Computed values

* LuAgTe₂ (space group P-42₁m, no. 113): SevenNet-0 (machine-learned potential) cell volume V (Z = 2) 234.2 Å³
* KCuMn₃Se₄ (space group Cmme, no. 67): PBE unit cell volume (Z = 4) 932.4 Å³, volume per atom 25.90 Å³
* Ba₂CoWO₆ (space group Fm-3m, no. 225): PBEsol conventional cell volume (Z = 4) 516.1 Å³, volume per atom 12.90 Å³
* Rb₃Na₂PuF₉ (space group P-3m1, no. 164): r²SCAN volume of the conventional unit cell (Z = 1) 268.1 Å³